Simulation summary

According to DFT (r2SCAN), ZnGa4Bi (space group C2/m) has an absolute value of the nuclear quadrupole coupling constant of bismuth of 92.8 MHz and a position of the highest-frequency peak in the bismuth NQR spectrum of 14.6 MHz.

According to r²SCAN+U, TiRuOsO6 (space group P42nm) has a formation energy of -1.89 eV per atom.